First-principles data

Crystal & Space group & Method & Remark & Result \\
\hline
β-copper(II) selenide & - & r2SCAN & - & number of electrons in occupied 3d states per Cu atom 9.7; centre of gravity of the occupied Cu 3d states with respect to the Fermi energy -2.28 eV; number of electrons in occupied 4p states per Se atom 4.6; centre of gravity of the occupied Se 4p states with respect to the Fermi energy -3.82 eV \\
PbHfO$_{3}$/PbZr$_{0.75}$Hf$_{0.25}$O$_{3}$ heterojunction, strained to PrScO$_{3}$ (001) & - & a dielectric-dependent hybrid with spin–orbit coupling & this method failed a lab check: barrier for electrons & conduction band offset (PbZr$_{0.75}$Hf$_{0.25}$O$_{3}$ relative to PbHfO$_{3}$) -0.572 eV \\
Sm$_{3}$SbO$_{7}$ & Cmcm & r2SCAN & - & clamped-ion dielectric permittivity ε(∞) 4.06; phonon contribution to the static permittivity 29.4; n 2.02; Δn 0.009; optical reflectivity at photon energies below E$_{g}$ 0.113; electronic part of the polarisability (α$_{el}$) 18.6 Å³ per formula unit \\
chalcopyrite CuAlTe$_{2}$(001) on top of cubic ZnGa$_{2}$O$_{4}$(100) & - & r2SCAN+rVV10 with HSE06 band edges & - & valence band offset (CuAlTe$_{2}$ relative to ZnGa$_{2}$O$_{4}$) 4.25 eV; conduction band offset (CuAlTe$_{2}$ relative to ZnGa$_{2}$O$_{4}$) 1.95 eV \\